Se on Hg's site in MgHg3Se4 (space group P-43m) was studied in r²SCAN+rVV10 with HSE06 band edges, where its charge-state transition level (2+/1+) referenced to the VBM equals 0.29 eV, its charge-state transition level (2+/1+) under the CBM equals 0.48 eV, its charge-state transition level (1+/0) referenced to the VBM equals 0.36 eV and its charge-state transition level (1+/0) under the CBM equals 0.41 eV.